Calculated properties

formula, space group, theory, result
La2S2HF, P-6m2, DFT-PBEsol, cell volume V 109.1 Å³; number of formula units Z 1
Ag2CaSrP2, "P63/mmc, no. 194", DFT-HSE06, unit cell volume 267.5 Å³; number of formula units Z 2